DFT results

Formula & Space group & Method & Result \\
\hline
Au7Ge & Fm-3m & HSE06 & cell volume 565.0 Å³; number of formula units Z 4 \\
ZnGaAlSe4 & I-4 & LAK & cell volume 353.3 Å³; number of formula units Z 2 \\
ILiPbSe & R3m & PBEsol & cell volume (hexagonal axes) 330.8 Å³; number of atoms in the cell 12 \\
Ga$_2$O$_5$Pd & C2/m & r²SCAN & cell volume 364.5 Å³; number of atoms in the cell 32; volume per atom 11.39 Å³ \\
C$_8$H$_4$N$_2$Se$_2$ & P2$_1$/c & r2SCAN+D3(BJ) & cell volume 392.9 Å³; number of atoms in the cell 32; volume per atom 12.28 Å³ \\
CoFe$_6$Mn$_2$ & R-3 & PBEsol & cell volume (hexagonal axes, Z = 3) 291.5 Å³ \\
BrGaSe & P3m1 & r2SCAN+rVV10 & cell volume (Z = 1) 81.78 Å³ \\
AlAsBeCs$_2$O$_8$Ti & Pc & HSE06 & cell volume 483.0 Å³; number of formula units Z 2; volume per atom 17.25 Å³ \\
Pt2Ni2GeSi3 & Pm & PBEsol & cell volume 111.1 Å³; number of formula units Z 1 \\
Co$_3$FePd & P-1 & PBEsol & cell volume (20 atoms) 230.9 Å³ \\
BaBiO$_6$SbSr & Cm & rev-vdW-DF2 & cell volume (20 atoms) 308.4 Å³ \\
K$_2$Mo$_3$Te$_6$W$_3$ & P-6 & r2SCAN+rVV10 & cell volume (14 atoms) 370.7 Å³ \\
CoLaSi & P4/nmm & SevenNet-0 (machine-learned potential) & cell volume (6 atoms) 120.5 Å³ \\
AsBa$_2$Br$_2$SbSr$_2$ & P2/m & vdW-DF3-opt1 & cell volume (8 atoms) 293.3 Å³ \\
full-Heusler AlHfRh$_2$ & - & LAK & cell volume 253.0 Å³; number of formula units Z 4 \\
CuPtTa & P-6m2 & EAM (force field) & cell volume (Z = 1) 45.00 Å³ \\
CI$_2$OS & P2$_1$/c & HSE06+D3(BJ) & cell volume 549.5 Å³; number of formula units Z 4 \\
disodium disulfide & Pm-3m & SevenNet-l3i5 (machine-learned potential) & cell volume (2 atoms) 39.32 Å³ \\
Ge$_3$Ta$_5$ & I4/mcm & PBE & cell volume (32 atoms) 537.3 Å³; volume per atom 16.79 Å³ \\
MgAgCd2 & Pmmn & r²SCAN & cell volume 155.4 Å³; number of atoms in the cell 8; volume per atom 19.43 Å³ \\
HfPd$_2$ & I4/mmm & r2SCAN+D3(BJ)-ATM & cell volume 100.2 Å³; number of formula units Z 2 \\
Co$_5$Hf$_4$Zn & P4/mmm & r²SCAN & cell volume 150.7 Å³; number of formula units Z 1 \\
Ho$_2$Ni$_2$P$_4$Sr & C2/c & PBE & cell volume (36 atoms) 721.4 Å³ \\
S$_{10}$Ti$_4$Zr & P-3m1 & optPBE-vdW & cell volume (15 atoms) 310.3 Å³ \\